Simulation summary

GdIn (Pmmm, #47); r2SCAN meta-GGA; hull distance 0.0 meV per atom; cohesive energy of the solid 3.82 eV per atom; density of states at the Fermi level 0.56 per eV per atom; bare Sommerfeld coefficient 2.64 mJ/(mol K²); theoretical density 8.40 g/cc
Sc$_{3}$RuGa$_{3}$ (C2/m, #12); r2SCAN meta-GGA; hull distance 69 meV per atom; cohesive energy of the solid 4.48 eV per atom; density of states at the Fermi level 0.59 per eV per atom; bare Sommerfeld coefficient 9.73 mJ/(mol K²); theoretical density 5.65 g/cc
Mn$_{3}$Pt$_{12}$Al (P4/mmm, #123); r2SCAN meta-GGA; hull distance 5 meV per atom; cohesive energy of the solid 5.65 eV per atom; density of states at the Fermi level 0.73 per eV per atom; bare Sommerfeld coefficient 27.7 mJ/(mol K²); theoretical density 17.66 g/cc; E$_{form}$ (SOC) -0.541 eV per atom
YZn$_{4}$Ga$_{2}$ (Cmmm, #65); r2SCAN meta-GGA; hull distance 46 meV per atom; cohesive energy of the solid 2.57 eV per atom; density of states at the Fermi level 0.27 per eV per atom; bare Sommerfeld coefficient 4.48 mJ/(mol K²); theoretical density 6.88 g/cc
IrGaGe (F$\bar{4}$3m, #216); r2SCAN meta-GGA; hull distance 115 meV per atom; cohesive energy of the solid 4.91 eV per atom; density of states at the Fermi level 0.55 per eV per atom; bare Sommerfeld coefficient 3.93 mJ/(mol K²); theoretical density 10.83 g/cc; E$_{form}$ (SOC) -0.292 eV per atom
CuAg8 (P-31m); r2SCAN meta-GGA; hull distance 46 meV per atom; cohesive energy of the solid 2.94 eV per atom; density of states at the Fermi level 0.26 per eV per atom; bare Sommerfeld coefficient 5.40 mJ/(mol K²); theoretical density 10.25 g/cc
La$_{2}$Ru$_{2}$Ge$_{2}$C (C2/m, #12); r2SCAN meta-GGA; hull distance 0.0 meV per atom; cohesive energy of the solid 5.85 eV per atom; density of states at the Fermi level 0.53 per eV per atom; bare Sommerfeld coefficient 8.68 mJ/(mol K²); theoretical density 7.64 g/cc
AgIrBr$_{2}$F$_{4}$ (P$\bar{1}$, #2); r2SCAN meta-GGA; hull distance 7 meV per atom; cohesive energy of the solid 3.20 eV per atom; density of states at the Fermi level 0.34 per eV per atom; bare Sommerfeld coefficient 6.48 mJ/(mol K²); theoretical density 6.12 g/cc; E$_{form}$ (SOC) -1.191 eV per atom
Sr$_{2}$Pt$_{5}$Ag$_{5}$ (Pmmm, #47); r2SCAN meta-GGA; hull distance 75 meV per atom; cohesive energy of the solid 4.29 eV per atom; density of states at the Fermi level 0.31 per eV per atom; bare Sommerfeld coefficient 8.8 mJ/(mol K²); theoretical density 11.8 g/cc; E$_{form}$ (SOC) -0.400 eV per atom
LaIn2Ge2 (P-3m1); r2SCAN meta-GGA; hull distance 8 meV per atom; cohesive energy of the solid 3.76 eV per atom; density of states at the Fermi level 0.37 per eV per atom; bare Sommerfeld coefficient 4.40 mJ/(mol K²); theoretical density 6.53 g/cc
Zr$_{3}$SnC (Cmcm, #63); r2SCAN meta-GGA; hull distance 0.0 meV per atom; cohesive energy of the solid 6.38 eV per atom; density of states at the Fermi level 0.48 per eV per atom; bare Sommerfeld coefficient 5.70 mJ/(mol K²); theoretical density 7.06 g/cc; E$_{form}$ (SOC) -0.793 eV per atom
Ba$_{5}$MgIn$_{2}$ (I4/mcm, #140); r2SCAN meta-GGA; hull distance 53 meV per atom; cohesive energy of the solid 2.40 eV per atom; density of states at the Fermi level 0.79 per eV per atom; bare Sommerfeld coefficient 14.96 mJ/(mol K²); theoretical density 4.07 g/cc
Cu$_{4}$MnSe$_{4}$ (I$\bar{4}$2m, #121); r2SCAN meta-GGA; hull distance 21 meV per atom; cohesive energy of the solid 3.56 eV per atom; density of states at the Fermi level 0.47 per eV per atom; bare Sommerfeld coefficient 9.99 mJ/(mol K²); theoretical density 5.95 g/cc
Hf$_{3}$Zr$_{4}$Co$_{2}$ (C2/m, #12); r2SCAN meta-GGA; hull distance 135 meV per atom; cohesive energy of the solid 5.76 eV per atom; density of states at the Fermi level 0.94 per eV per atom; bare Sommerfeld coefficient 19.89 mJ/(mol K²); theoretical density 9.14 g/cc; E$_{form}$ (SOC) -0.065 eV per atom
TiNiIr (P6$_{3}$/mmc, #194); r2SCAN meta-GGA; hull distance 0.0 meV per atom; cohesive energy of the solid 6.21 eV per atom; density of states at the Fermi level 0.60 per eV per atom; bare Sommerfeld coefficient 4.23 mJ/(mol K²); theoretical density 12.56 g/cc; E$_{form}$ (SOC) -0.716 eV per atom
Sr6Au2S (Pnnm); r2SCAN meta-GGA; hull distance 68 meV per atom; cohesive energy of the solid 3.16 eV per atom; density of states at the Fermi level 0.50 per eV per atom; bare Sommerfeld coefficient 10.71 mJ/(mol K²); theoretical density 4.34 g/cc; E$_{form}$ (SOC) -0.881 eV per atom
NbV$_{2}$Sn (P4/mmm, #123); r2SCAN meta-GGA; hull distance 61 meV per atom; cohesive energy of the solid 4.87 eV per atom; density of states at the Fermi level 0.49 per eV per atom; bare Sommerfeld coefficient 4.64 mJ/(mol K²); theoretical density 7.67 g/cc; E$_{form}$ (SOC) -0.112 eV per atom
ZrNi$_{2}$Al$_{5}$ (I4/mmm, #139); r2SCAN meta-GGA; hull distance 3 meV per atom; cohesive energy of the solid 4.74 eV per atom; density of states at the Fermi level 0.29 per eV per atom; bare Sommerfeld coefficient 5.44 mJ/(mol K²); theoretical density 4.93 g/cc
ScTiSnN (P$\bar{3}$m1, #164); r2SCAN meta-GGA; hull distance 49 meV per atom; cohesive energy of the solid 5.46 eV per atom; density of states at the Fermi level 0.42 per eV per atom; bare Sommerfeld coefficient 3.96 mJ/(mol K²); theoretical density 5.98 g/cc; E$_{form}$ (SOC) -1.274 eV per atom
Sr$_{3}$Ni$_{2}$In$_{3}$ (C2/m, #12); r2SCAN meta-GGA; hull distance 41 meV per atom; cohesive energy of the solid 3.12 eV per atom; density of states at the Fermi level 0.48 per eV per atom; bare Sommerfeld coefficient 8.96 mJ/(mol K²); theoretical density 5.54 g/cc
A15 Nb3Al (Pm-3n); r2SCAN meta-GGA; hull distance 37 meV per atom; cohesive energy of the solid 5.95 eV per atom; density of states at the Fermi level 1.65 per eV per atom; bare Sommerfeld coefficient 15.52 mJ/(mol K²); theoretical density 7.29 g/cc; vs expt.: Sommerfeld coefficient = 31.808 mJ/(mol K²) (solid-state reacted powder, not annealed), density = 7.29 g/cm³
Mn$_{2}$CoGaN (C2/m, #12); r2SCAN meta-GGA; hull distance 131 meV per atom; cohesive energy of the solid 4.05 eV per atom; density of states at the Fermi level 0.32 per eV per atom; bare Sommerfeld coefficient 3.70 mJ/(mol K²); theoretical density 7.12 g/cc
Mg$_{3}$ZrIr$_{4}$ (P4/mmm, #123); r2SCAN meta-GGA; hull distance 7 meV per atom; cohesive energy of the solid 5.53 eV per atom; density of states at the Fermi level 0.32 per eV per atom; bare Sommerfeld coefficient 6.00 mJ/(mol K²); theoretical density 12.52 g/cc; E$_{form}$ (SOC) -0.589 eV per atom
CaY$_{2}$Au$_{4}$Al (R$\bar{3}$m, #166); r2SCAN meta-GGA; hull distance 92 meV per atom; cohesive energy of the solid 4.25 eV per atom; density of states at the Fermi level 0.47 per eV per atom; bare Sommerfeld coefficient 8.88 mJ/(mol K²); theoretical density 10.02 g/cc; E$_{form}$ (SOC) -0.818 eV per atom